MACE-MPA-0 (machine-learned potential) gives Mo4Re [C2/m] a unit cell volume (Z = 2) of 155.0 Å³. hybrid DFT (HSE06) predicts that SrYO4 [C2/m] (remark: doubtful: it relaxed to a cell whose proportions differ from the given one's by over 8%) has a cell volume V (Z = 4) of 368.7 Å³. r2SCAN+U gives ScWO3 [R-3] a volume of the conventional unit cell (hexagonal axes) of 357.9 Å³ and a number of atoms in the cell of 30. r2SCAN+rVV10 predicts that KCu4P2 [R-3m] has a volume of the conventional unit cell (hexagonal axes, Z = 3) of 341.2 Å³. vdW-DF3-opt2 gives CaLaAlGaSi2 [C2/m] a cell volume V of 529.9 Å³ and a number of formula units Z of 4. PET-OMAD-S (machine-learned potential) predicts that Ti2TaNbCu8 [C2/m] has a unit cell volume of 312.9 Å³, a number of formula units Z of 2 and a volume per atom of 13.04 Å³. hybrid DFT (HSE06) gives CdZn3Se4 [P-4m2] a cell volume of 196.2 Å³, a number of formula units Z of 1 and a volume per atom of 24.52 Å³. DFT (PBE) predicts that ferroelectric LiNbO3 [R3c] has a volume of the unit cell (hexagonal axes) of 326.9 Å³, a number of atoms in the cell of 30 and a volume per atom of 10.90 Å³.